Computed values

GaBeNS (R3m) was studied in HSE06, where its electron Fermi-surface complexity factor calculated with the HSE06 hybrid functional equals 1, its m$_{e}$* (HSE06, lightest direction) equals 0.23 mₑ, its maximum eigenvalue of the electron effective mass tensor at the HSE06 level equals 0.23 mₑ, its assured electron complexity factor (HSE06) equals 1, its assured electron DOS mass m$_{de}$ calculated with the HSE06 hybrid functional equals 0.23 mₑ and its smallest HSE06 direct gap between the first and second conduction bands near the band edge (up to 5 eV) equals 4.56 eV.